1. orthorhombic Ca2Si in Pnma: r2SCAN max-to-min anisotropy ratio of the phonon thermal conductivity at 300 K from r²SCAN BTE calculations 1.14, minimum over directions of the lattice thermal conductivity κl at 300 K from r2SCAN Boltzmann transport 2.22 W/(m K), average relative linewidth ⟨Γ/ω⟩ at 300 K from the r2SCAN phonon Boltzmann equation 2.2 %, r2SCAN-BTE phonon thermal conductivity at 300 K, maximised over all directions 2.53 W/(m K), thermal-conductivity-weighted median phonon mean free path at 300 K from r2SCAN BTE calculations 12.4 nm, isotopically pure average lattice thermal conductivity at 300 K (r2SCAN, BTE) 2.44 W/(m K)